When Al1 Ga2 Pd8 (C2/m) is calculated with DFT (r2SCAN), the unscreened plasma energy of the conduction electrons is 4.99 eV, the smallest principal value of unscreened ħω_p is 4.83 eV, the negative of the ratio of the real to the imaginary part of the permittivity at 633 nm is 0.38, the solar-weighted absorptance of an optically thick sample is 35 %, the visible light transmission (VLT) through a 10 nm film is 28 % and the width of the hyperbolic region is 0.00 eV.
We ran r²SCAN+rVV10 on In2ZrS3 (P21/m) and found that its phonon free energy F_ph(50 K) is 28 meV atom⁻¹, its phonon free energy F_ph(100 K) is 21 meV atom⁻¹, its phonon free energy F_ph(200 K) is -3 meV atom⁻¹, its phonon free energy F_ph(298 K) is -38 meV atom⁻¹, its phonon free energy F_ph(600 K) is -189 meV atom⁻¹ and its phonon free energy F_ph(1000 K) is -449 meV atom⁻¹.
When the Nb_{Hf} defect in cubic HfW2O8 is calculated with r²SCAN with HSE06 band edges (remark: further charges may be stable), the zero-phonon line energy E_ZPL for capture of a hole by the defect with charge 0 is 3.70 eV, the relaxation energy for hole capture in charge state 0 is 0.63 eV, the average phonon energy for hole capture in charge state 0 is 110 meV, the lower limit on the Huang–Rhys factor for hole capture by a center of charge 0 is 5.7, the classical barrier height E_b for nonradiative h⁺ capture at q = 0 is 3.74 eV and the vertical emission energy for radiative hole capture by the 0 state is 3.07 eV.
We ran r²SCAN+SOC on the V_{Zr}[0] defect (site 3 of 5) in C3 Hf2 N4 Zr5 (Cm) (42-atom host supercell) and found that its electronic density of states near the Fermi level (within about 0.4 eV) is 0.208 states/eV per atom.
When CuPO4 (C2/c) is calculated with DFT (r2SCAN), the mean Bader atomic volume of copper is 10.6 Å3, the mean Bader atomic volume of phosphorus is 2.8 Å3 and the mean Bader atomic volume of oxygen is 15.1 Å3.
We ran HSE06+SOC on ordered W0.5Mo0.5Se2 (Cmm2) and found that its ratio of electrical conductivity to relaxation time at 900 K without doping is 0.0014 ×10¹⁸ per Ω m s.
When Ir1 Mg1 Sn1 (F-43m) is calculated with DFT (r2SCAN), the number of 5d electrons per iridium atom in filled states is 8.5, the occupied Ir 5d band center relative to the Fermi level is -2.51 eV, the number of 5s electrons per tin atom in filled states is 1.6, the occupied Sn 5s band center relative to the Fermi level is -7.87 eV, the number of 5p electrons per tin atom in filled states is 2.9 and the occupied Sn 5p band center relative to the Fermi level is -3.47 eV.
When LaAg2Al10 (Fmmm) is calculated with DFT (r2SCAN), the σ_abs/V for a small spherical nanoparticle in water at λ = 400–700 nm is 8.4 μm²/μm³ and the σ_abs/V for a small spherical nanoparticle in water at λ = 700–1350 nm is 1.9 μm²/μm³.
When S1 Se1 Sn1 (P63mc) is calculated with r²SCAN+rVV10, the formation energy from the elements is -0.47 eV/atom.
When Cu(001) on Si3N4(10−10) (β-silicon nitride structure) is calculated with r²SCAN+rVV10 with HSE06 band edges, the Schottky barrier to the conduction band is 3.40 eV.
We ran DFT (r2SCAN) on La4Ag3Au (Pmm2) and found that its ħω_p is 3.15 eV, its square root of the mean-square Fermi velocity is 4.00 ×10⁵ m/s, its ρ_0 × λ is 20.9 ×10⁻¹⁶ Ω m², its minimum plasma frequency is 3.05 eV, its plasma frequency along the direction where it is highest is 3.30 eV and its ρ_0λ along the best axis is 19.2 ×10⁻¹⁶ Ω m².
We ran DFT (r2SCAN) on CeTi2O6 (C2/c) and found that its per-axis rms displacement of Ce atoms from equilibrium at 0 K is 0.034 Å, its per-axis rms displacement of Ti atoms from equilibrium at 0 K is 0.041 Å and its per-axis rms displacement of O atoms from equilibrium at 0 K is 0.057 Å.
When BaTiNb2O8 (P-3m1) is calculated with PET-OMAD-S (machine-learned potential), the elastic tensor component C44 is 19.67 GPa, the Poisson's ratio (Hill) is 0.339, the longitudinal wave speed c_L in a polycrystal is 5.015 km/s, the transverse sound velocity v_t of the polycrystalline aggregate is 2.478 km/s and the Debye temperature derived from elastic moduli is 323.4 K.
When Ba2 N8 Sr1 U3 (R3m) is calculated with DFT (r2SCAN), the formation energy from the elements is -1.36 eV/atom.
We ran r²SCAN+rVV10 on C8H10Cl2O4Pb2 (P21/c) and found that its energy above the convex hull is 88 meV atom⁻¹, its atomisation energy per atom is 4.67 eV/atom, its ρ_calc is 3.85 g/cm^3 and its formation energy per atom including spin-orbit coupling is -0.591 eV/atom.
When Ba1 In2 Te4 (P4/nbm) is calculated with r²SCAN+rVV10 and r²SCAN, the frequency ω of the strongest infrared-active mode is 148 cm^-1, the infrared intensity I_IR of the strongest IR-active phonon is 431 km/mol, the total IR intensity is 991 km/mol and the wavenumber of the highest-lying longitudinal polar phonon is 195 cm^-1.